monoclinic HgAg2CeCl8 [P2/m] / r2SCAN+rVV10 / unit-cell volume (Z = 1): 312.0 Å³